aluminum monosulfide (P63/mmc), under 3 GPa by DD-RSH-CAM => computed minimum vertical band gap 3.438 eV
Li3AgCl4 (R3m), under biaxial strain of +2% in the (0001) plane, other dimensions fixed by BLYP => computed minimum vertical band gap 2.819 eV